Calculated properties

- Zr3Ru3Si2Ge [P-6]: HSE03 (remark: doubtful: it includes the strain energy of another functional's geometry) relative energy taking the P-62m atomic ordering with 50% unlike-species pairs as zero -54.94 meV atom⁻¹